First-principles data

compound	symmetry	theory	energy above hull [meV/atom]	density [g/cm³]
MnInCl3	C2/m	r2SCAN+U+rVV10	31	3.29